Computed values

Calculations on P-4m2 CdZnTe2(100) [zincblende (110)] on Fd-3m C(110) with r2SCAN+rVV10 yield a shortest nearest-neighbour distance across the interface of 2.02 Å.
With r2SCAN+rVV10, we obtain for ZrN(100)/CaSO4(010) a shortest nearest-neighbour distance across the interface of 2.30 Å and a dipole-induced potential shift at the interface of 0.0834 eV.
Calculations on I4/mcm W5Si3(100) on P63mc AlN(10-10) with r2SCAN+rVV10 yield a shortest nearest-neighbour distance across the interface of 1.93 Å and a dipole-induced potential shift at the interface of 0.598 eV.
Calculations on IrO2(100)/rhombohedral BaTiO3(11-20), coincidence cell 2 with r2SCAN+rVV10 yield a shortest nearest-neighbour distance across the interface of 1.95 Å and a dipole-induced potential shift at the interface of 1.75 eV.
Calculations on R-3m Bi2Se3(0001) on P63/mmc SrCuAs(0001) with r2SCAN+rVV10 yield a shortest nearest-neighbour distance across the interface of 3.14 Å.
With r2SCAN+rVV10, we obtain for Pm-3m HoMg(110) on Pmc21 AlInN2(100) [wurtzite (11-20)] a shortest nearest-neighbour distance across the interface of 2.12 Å and a dipole-induced potential shift at the interface of 0.35 eV.
Calculations on CoSi2(111)/Si2N2O(010) with r2SCAN+rVV10 yield a shortest nearest-neighbour distance across the interface of 1.75 Å and a dipole-induced potential shift at the interface of 0.124 eV.
With r2SCAN+rVV10, we obtain for Pa-3 PdSb2(111) on R-3m B6O(0001) a shortest nearest-neighbour distance across the interface of 2.19 Å and a dipole-induced potential shift at the interface of -0.379 eV.
Calculations on Pd3Sn(110)/Sr3GeO(100) with r2SCAN+rVV10 yield a shortest nearest-neighbour distance across the interface of 2.29 Å and a dipole-induced potential shift at the interface of 2.30 eV.
Calculations on Ag3Sn(021)/SnS2(0001) with r2SCAN+rVV10 yield a shortest nearest-neighbour distance across the interface of 2.58 Å and a dipole-induced potential shift at the interface of -0.85 eV.
With r2SCAN+rVV10, we obtain for HfB12(111)/BaAgP(0001) a shortest nearest-neighbour distance across the interface of 2.98 Å.
With r2SCAN+rVV10, we obtain for Cu2HgSiSe4(010)/Si(111) a shortest nearest-neighbour distance across the interface of 2.26 Å.
With r2SCAN+rVV10, we obtain for Cr(100)/PbS(100) a shortest nearest-neighbour distance across the interface of 2.32 Å.
With r2SCAN+rVV10, we obtain for Fm-3m Ag(110) on R-3m SrZrN2(10-14) a shortest nearest-neighbour distance across the interface of 2.33 Å and a dipole-induced potential shift at the interface of 1.84 eV.
With r2SCAN+rVV10, we obtain for CrB4(101)/SrZnF4(001) a shortest nearest-neighbour distance across the interface of 1.47 Å and a dipole-induced potential shift at the interface of 0.73 eV.
Calculations on PdP2O6(010)/cubic CdSe(110) with r2SCAN+rVV10 yield a shortest nearest-neighbour distance across the interface of 2.26 Å.
With r2SCAN+rVV10, we obtain for LaCuOS(001)/ZnPtF6(11-20) a shortest nearest-neighbour distance across the interface of 1.98 Å.
With r2SCAN+rVV10, we obtain for Bi3Se4(0001)/GeS(100) a shortest nearest-neighbour distance across the interface of 3.51 Å and a dipole-induced potential shift at the interface of 0.05 eV.
Calculations on HoTl(100)/FeS2(100) with r2SCAN+rVV10 yield a shortest nearest-neighbour distance across the interface of 2.53 Å and a dipole-induced potential shift at the interface of -1.29 eV.
Calculations on Hf3AlN(010)/t-ZrO2(100) with r2SCAN+rVV10 yield a shortest nearest-neighbour distance across the interface of 2.05 Å and a dipole-induced potential shift at the interface of 2.05 eV.
Calculations on NiGe(101)/PbSe(110) with r2SCAN+rVV10 yield a shortest nearest-neighbour distance across the interface of 2.38 Å and a dipole-induced potential shift at the interface of 0.320 eV.
With r2SCAN+rVV10, we obtain for V3Sn(100)/ScNbO4(010) a shortest nearest-neighbour distance across the interface of 1.88 Å and a dipole-induced potential shift at the interface of 0.00684 eV.
Calculations on Fm-3m Cu(111) on I-42d CuGaS2(101) with r2SCAN+rVV10 yield a shortest nearest-neighbour distance across the interface of 2.25 Å and a dipole-induced potential shift at the interface of -0.0294 eV.
Calculations on NbAs(001)/Ag2F(01-11) with r2SCAN+rVV10 yield a shortest nearest-neighbour distance across the interface of 2.14 Å.